Simulation summary

La$_2$Pd$_4$GaAl$_3$ [P$\bar{4}$m2] by AM05 → unit-cell volume 192.1 Å³, number of formula units Z 1
Bi$_{16}$Se$_3$ [R$\bar{3}$m] by r2SCAN+rVV10 → unit-cell volume (hexagonal axes, 57 atoms) 1920 Å³, volume per atom 33.69 Å³
Na4US5 [I4/m] by DFT-r2SCAN → volume of the conventional unit cell (Z = 2) 444.0 Å³
AgScTe$_2$ [P3m1] by DFT-HSE06 → volume of the conventional unit cell 117.5 Å³, number of formula units Z 1